Simulation summary

Within r²SCAN, Co1 Pt1 in I41/amd is found to have a states at the Fermi level per eV per atom of its element (Co 3d) of 0.85 and a states at the Fermi level per eV per atom of its element (Pt 5d) of 0.36. Within r²SCAN+rVV10, CrPSeS3 in C2/m is found to have an electron mass (along b) of 0.65 m_e, an electron mass (along a) of 1.0 m_e and an electron mass (normal to the ab plane) of 16 m_e.